Al$_{2}$Cd$_{3}$O$_{6}$ in I4/mmm, P = 6 GPa; HSE06 (remark: doubtful: the result may have an error that comes from the set-up or the analysis); Cd-site bond distance averaged over the first neighbor shell: 2.326 angstrom